Simulation summary

C10H8ClMnN3O2 (P-1) / r2SCAN+rVV10 / E_above_hull: 226 meV atom⁻¹ / cohesive energy: 5.12 eV atom⁻¹ / mass per unit volume: 1.81 g/cc
NbHf2C2N (I4mm), same cell size and shape as Hf2ZrC2N / AM05 / N(E) within ~0.2 eV of EF: 0.303 states/eV per atom
SnZn2La2 (Cmmm) / r2SCAN / average QTAIM charge of La: 1.26 e / average QTAIM charge of Zn: -0.63 e / average QTAIM charge of Sn: -1.24 e
AuAg2SiS4 (I-42m), (001) slab, top layer a half layer of Ag, then 2 S / r2SCAN / azimuthally averaged tensile surface stress: 0.3 N/m
Nb3TeI3Cl4 (P3m1) / r2SCAN+rVV10 / average volume per atom: 27.9 Å^3/atom
alpha-copper indium selenide, W substituting for In, substitution level 1/10 / r2SCAN+rVV10 / substitution energy E_sub: 3.33 eV
beta-sodium vanadium trioxide, holes in the valence band / r2SCAN + spin-orbit coupling (remark: The holes are so heavy that they may hop rather than move in bands, which the calculation assumes) / maximum power factor per unit relaxation time (PF/τ) at 300 K: 17 ×10¹⁰ W/(m K² s) / maximum power factor per unit relaxation time (PF/τ) at 600 K: 20 ×10¹⁰ W/(m K² s) / maximum power factor per unit relaxation time (PF/τ) at 900 K: 22 ×10¹⁰ W/(m K² s)
In2WO4 (P-3m1), W 4f7/2 core level / r2SCAN+U / binding energy relative to the valence band maximum: 34.36 eV